Task: estimate the SevenNet-l3i5 (machine-learned potential) result for ordered Zr0.75Ti0.25O2 (space group P-43m) (+0.8% (001) biaxial strain).
Answer: E_strained − E_unstrained 1.564 meV/atom and average of the two in-plane principal stresses (tension taken as positive) 2.751 GPa

Q: What does r2SCAN with spin–orbit coupling give for Ag2HgSiSe2S2 (space group Fmm2) (remark: The undoped crystal's own electrons and holes change the coefficient by 10 μV/K or more up to 10¹⁸ per cm³ at 600 K and up to 10¹⁹ at 900 K, and the second set's often at heavier doping and lower temperature too. Those values, of which some even have their sign reversed, hang on the gap, and on giving electrons and holes the same relaxation time. r2SCAN usually makes a gap too narrow. HSE06 gives these bands a gap of 1.08 eV)?
A: The intrinsic thermopower at 300 K is -515 μV/K, the intrinsic thermopower at 600 K is -266 μV/K and the intrinsic thermopower at 900 K is -191 μV/K.

Task: estimate the r2SCAN result for intermetallic Sc8Al2Sn (space group C2/m) (remark: metallic, and in good metals electrons carry most of the heat).
Answer: B/G ratio 1.74, longitudinal elastic wave velocity (v_l) 5.78 km s⁻¹, sound velocity v_T (shear mode) 3.30 km s⁻¹, mean sound velocity v_m 3.67 km s⁻¹, Debye characteristic temperature 388 K and minimum lattice thermal conductivity 0.87 W/(m K)

Q: What does r2SCAN+rVV10 give for C14H17ClN2 (space group P-1)?
A: The volume is 8.9 Å³ per atom.

Q: What does vdW-DF3-opt2 give for the tungsten iridium germanide WIrGe (space group F-43m)?
A: The volume is 17.3 Å³ per atom.

Task: estimate the r2SCAN result for Ca6Ag5Sb (space group Immm).
Answer: product of resistivity and electron mean free path along the least favourable axis 33.1 ×10⁻¹⁶ Ω m²

Task: estimate the r2SCAN+rVV10 with HSE06 band edges result for the Ga vacancy in MgGa2Se2S2 (space group R-3m) (defect formation energy minimized over growth conditions) (remark: further charges may be stable).
Answer: formation energy (charge +3, Fermi level at VBM) 1.55 eV, formation energy (charge +2, Fermi level at VBM) 0.92 eV, formation energy (charge +1, Fermi level at VBM) 0.97 eV, formation energy (charge 0, Fermi level at VBM) 2.36 eV, formation energy (charge -1, Fermi level at VBM) 3.08 eV and formation energy (charge -2, Fermi level at VBM) 4.99 eV

Task: estimate the v2-sregTM result for a (110) film of MoCr (about 10 Å thick).
Answer: work function 4.73 eV

Q: What does r2SCAN give for Cs2Li2SiO4 (space group P-1) (300 K)?
A: The 50% thermal conductivity accumulation frequency at 100 nm grain size is 40 cm^-1 and the 90% thermal conductivity accumulation frequency at 100 nm grain size is 313 cm^-1.

Task: estimate the r2SCAN result for the potassium cerium neptunium nitride K3Ce2NpN6 (space group C2/m).
Answer: energy offset between the first and second valence bands 0.22 eV

Q: What does HSE06 with r2SCAN's spin-orbit shift give for HfNI/InSe bilayer?
A: The computed bandgap of InSe is 2.39 eV and the computed bandgap of HfNI is 1.37 eV.

Q: What does PET-OMAD-S (machine-learned potential) give for HfPt2Ga (space group P63/mmc)?
A: The minimum optical phonon frequency ω_min at the Γ point (imaginary modes negative) is 57.65 cm^-1.

Task: estimate the HSE06 result for CsKNbVN4 (space group Pmm2) (m/n superlattice, m = 2, n = 2).
Answer: CBM effective mass 0.37 m₀

Q: What does r2SCAN give for LiCrAl6 (space group P4/mmm)?
A: The reflectivity (450 nm) is 65 %, the reflectivity (550 nm) is 67 %, the reflectivity (633 nm) is 66 % and the reflectivity (650 nm) is 66 %.

Task: estimate the PBEsol result for intermetallic Hf2CuPd (space group P2_1/m) (m/n superlattice, m = 4, n = 4).
Answer: volume 17.0 Å³ per atom

Task: estimate the HSE06 result for the sodium lithium copper bromide NaLi2CuBr4 (space group I-42m).
Answer: computed E_g (direct) 4.03 eV and computed E_g (with SOC) 4.00 eV

Q: What does r2SCAN+D4 give for discandium carbide (space group P-3m1)?
A: The formation enthalpy is -0.56 eV atom⁻¹.

Q: What does a learned potential give for amorphous arsenic-antimony-selenium-sulfur (21 at.% As, 9 at.% Sb, 14 at.% Se and 56 at.% S)?
A: The mass per unit volume is 3.325 g cm⁻³ and the number density is 35.948 atoms/nm³.

Task: estimate the r2SCAN+U result for the (0 0 1) facet of perovskite ScVO3 (O termination above 2 O and Sc).
Answer: surface energy 1.81 J m-2

Task: estimate the r2SCAN result for intermetallic TaNb2W (space group Fm-3m).
Answer: density of states at the Fermi level with spin-orbit coupling 1.04 per eV per atom and SOC-corrected cohesive energy 6.96 eV atom⁻¹

Q: What does HSE06 give for C13H19ClO3 (space group P-1)?
A: The computed E_g (direct) is 5.34 eV and the computed E_g (with SOC) is 5.34 eV.

Task: estimate the r2SCAN result for intermetallic Y4MgAu (space group F-43m).
Answer: magnetic moment per atom 0.06 Bohr magnetons per atom

Task: estimate the r2SCAN+rVV10 result for C24H24CuN6O14S2 (space group P-1).
Answer: average Bader volume of N 14.3 Å3, average Bader volume of H 4.0 Å3, average Bader volume of Cu 10.8 Å3, average Bader volume of C 8.6 Å3, average Bader volume of O 17.2 Å3 and average Bader volume of S 23.6 Å3

Q: What does HSE06 give for Sc2InGaN4 (space group C2/m)?
A: The computed minimum vertical band gap is 3.028 eV.

Task: estimate the TM result for Co incorporated on the Ir sublattice (site 1 of 3) in lanthanum titanium iridium germanide La2TiIr4Ge3 (space group C222) (substitution level 1/12).
Answer: electronic DOS in a window of about ±0.4 eV centered on the Fermi energy 0.688 states/eV per atom

Task: estimate the r2SCAN result for MgHfNi2Bi2 (space group I-42d) (at 600 K).
Answer: median MFP of heat-carrying phonons 32 nm, κ-weighted median phonon speed 2.1 km s⁻¹ and median relaxation time τ of the heat carriers 12 ps

Task: estimate the r2SCAN result for Pd2PtZn9 (space group P-1).
Answer: density of states at the Fermi level 0.21 per eV per atom

Task: estimate the PBEsol result for stannite copper cadmium germanium selenide (space group I-42m).
Answer: volume 22.7 Å³ per atom

Task: estimate the r2SCAN result for K4Al3Si3O12 (space group P-43n).
Answer: modulus of hydrostatic compression 55.4 GPa

Task: estimate the HSE06 result for Li4Ce3Sn4 (space group Immm).
Answer: computed E_g 0.00 eV

Q: What does r2SCAN with HSE06 band edges give for Cl incorporated on the O sublattice in M-type holmium tantalate (8f position, fractional coordinates 0.16, 0.29, 0.66, synthesis conditions most favouring the defect) (remark: further charges may be stable)?
A: The formation energy ΔE_f with the Fermi level at the center of the bandgap is 1.29 eV.

Task: estimate the r2SCAN result for bismuth stannate (space group Cc).
Answer: B/G ratio 1.92, longitudinal elastic wave velocity (v_l) 4.91 km s⁻¹, sound velocity v_T (shear mode) 2.72 km s⁻¹, mean sound velocity v_m 3.03 km s⁻¹, Debye characteristic temperature 374 K and minimum lattice thermal conductivity 0.99 W/(m K)